Computed values

[rSCAN] Sr₂ScNbO₆ (P4/mmm, No. 123): unit cell volume = 134.7 Å³, number of formula units Z = 1
[r²SCAN] V₃PdAu₂ (C2/m, No. 12): unit cell volume = 370.1 Å³, number of atoms in the cell = 24, volume per atom = 15.42 Å³
[r²SCAN] Hf₄Rh₂In₅ (P2/m, No. 10): unit cell volume = 228.4 Å³, number of atoms in the cell = 11, volume per atom = 20.76 Å³
[AM05] copper indium oxide (CuInO₂) (P6₃/mmc, No. 194): unit cell volume (8 atoms) = 110.0 Å³, volume per atom = 13.74 Å³
[r²SCAN] Sc2ZrGa (P4/mmm): unit cell volume = 85.36 Å³, number of formula units Z = 1
[r²SCAN] SrPb₄SeS₄ (Imm2, No. 44): unit cell volume (Z = 2) = 549.4 Å³
[r²SCAN] Ti₃Ni₂ (Pmmm, No. 47): unit cell volume = 281.8 Å³, number of formula units Z = 4
[r²SCAN] Hf3TiTa4Cr4 (P2/m): unit cell volume = 199.4 Å³, number of formula units Z = 1
[r²SCAN] GdOs4Sb12 (Im-3): unit cell volume (34 atoms) = 818.7 Å³
[r²SCAN] ZnSb₂ (I4₁/amd, No. 141): unit cell volume = 364.3 Å³, number of formula units Z = 4, volume per atom = 30.36 Å³
[rVV10] Tl3AlGa2S3Se3 (Cm): unit cell volume = 645.6 Å³, number of formula units Z = 2
[r2SCAN+D3(BJ)] Ti₄PdZn (P4/mmm, No. 123): unit cell volume = 93.90 Å³, number of atoms in the cell = 6
[EAM (force field)] WNi₂ (P6/mmm, No. 191): unit cell volume = 38.97 Å³, number of atoms in the cell = 3
[AM05] K₂PbI₄ (C2/m, No. 12): unit cell volume (Z = 2) = 620.8 Å³
[SCAN] YGa₃ (Pm3̄m, No. 221): unit cell volume (4 atoms) = 75.68 Å³, volume per atom = 18.92 Å³
[r²SCAN] Li₃Co₅O₈ (R3̄m, No. 166): unit cell volume (hexagonal axes, Z = 3) = 406.1 Å³
[GGA-PBEsol] Hf₅WCu₂ (Fmmm, No. 69) (remark: doubtful: the cells may differ in a second way, such as a distortion that only some of them made, so their differences needn't come from the stated change): unit cell volume = 576.9 Å³, number of formula units Z = 4, volume per atom = 18.03 Å³
[GGA-PBE] Sr₂TiMnTe₆ (P3̄m1, No. 164): unit cell volume = 310.8 Å³, number of formula units Z = 1, volume per atom = 31.08 Å³
[PET-OMat-S (machine-learned potential)] Mg₂CuAlTe₄ (I4̄2m, No. 121): unit cell volume (Z = 2) = 498.3 Å³
[r2SCAN+rVV10] CIN (P4/nmm, No. 129): unit cell volume (6 atoms) = 158.4 Å³, volume per atom = 26.39 Å³
[r²SCAN] CoRh2Zn (Fm-3m): unit cell volume = 210.9 Å³, number of formula units Z = 4
[r2SCAN+rVV10] BiSi₂Se₆ (P1̄, No. 2): unit cell volume = 513.9 Å³, number of atoms in the cell = 18
[r²SCAN] Sr₂Pd₃As₃ (Cmcm, No. 63): unit cell volume = 691.2 Å³, number of atoms in the cell = 32, volume per atom = 21.60 Å³
[r2SCAN+D4] O3N2H6S4 (P1): unit cell volume = 206.2 Å³, number of atoms in the cell = 15